DFT results

In2PSb in R3m
functional: DFT (PBEsol)
unit cell volume (hexagonal axes): 357.0 Å³
number of formula units Z: 3